## hexagonal Ba3Pt2ZrO9 (P63/mmc), electrons as charge carriers
r2SCAN+SOC results
remark: The electrons are so heavy that they may hop rather than move in bands, which the calculation assumes
Seebeck coefficient at 300 K (doping 1e+18 per cm³): -724 μV/K
Seebeck coefficient at 300 K (doping 1e+19 per cm³): -526 μV/K
Seebeck coefficient at 300 K (doping 1e+20 per cm³): -331 μV/K
Seebeck coefficient at 300 K (doping 1e+21 per cm³): -152 μV/K

## monoclinic HfTi2Pd4As4 (Pm), p-type carriers
HSE06+SOC results
Seebeck coefficient at 300 K (doping 1e+18 per cm³): 3 μV/K
Seebeck coefficient at 300 K (doping 1e+19 per cm³): 3 μV/K
Seebeck coefficient at 300 K (doping 1e+20 per cm³): 5 μV/K
Seebeck coefficient at 300 K (doping 1e+21 per cm³): 30 μV/K